First-principles data

r2SCAN+rVV10 and r2SCAN run on HgCd2S3 (Cmc21, No. 36) finished: longitudinal piezoelectric e constant maximised over direction = 0.56 C/m2, maximum longitudinal piezoelectric coefficient d33* = 13.1 pC/N, largest shear piezoelectric modulus d = 21.0 pC/N, magnitude of dh = 0.9 pC/N, maximum g33 over all directions = 109 mV m/N, highest thickness coupling coefficient k_t² = 3.0 %
r2SCAN meta-GGA run on Ba2(O2)F2 (P21/c, No. 14) finished: average Bader volume of Ba = 24.7 Å^3, average Bader volume of O = 16.1 Å^3, average Bader volume of F = 15.6 Å^3